HfTe$_{4}$ (#124) / HSE06 hybrid DFT / phonon MFP at 50% of cumulative κ$_{L}$ at 300 K from the HSE06 Boltzmann transport equation: 48.8 nm / proportion of heat-carrying phonon scattering due to 4-phonon interactions at 300 K (Peierls-Boltzmann equation, HSE06 hybrid functional): 2.8 %